Calculated properties

HfTiAs2 (space group P63mc)
functional: DFT-r2SCAN
modulus of rigidity: 77.6 GPa
Young's modulus: 194 GPa
lateral contraction ratio ν: 0.25
calculated density: 8.42 g/cc
bulk modulus −V(∂P/∂V): 128 GPa
universal anisotropic index: 0.69

Ag2TiSe3 (space group C2/m)
functional: DFT-r2SCAN
modulus of rigidity: 12 GPa
Young's modulus: 33 GPa

MnNb4S8 (manganese niobium sulfide) (space group #194)
functional: DFT-r2SCAN
modulus of rigidity: 48.4 GPa
Young's modulus: 117 GPa
lateral contraction ratio ν: 0.21
calculated density: 4.65 g/cc
bulk modulus −V(∂P/∂V): 59.1 GPa
universal anisotropic index: 1.1
lab value: Mn0.25NbS2 (alloy, hexagonal, P63/mmc): density 4.65 g/cm³

Bi2NiPtO6 (space group R3)
functional: r2SCAN+U
modulus of rigidity: 50.3 GPa
Young's modulus: 133 GPa
lateral contraction ratio ν: 0.32
calculated density: 10.2 g/cc
bulk modulus −V(∂P/∂V): 118 GPa
universal anisotropic index: 0.52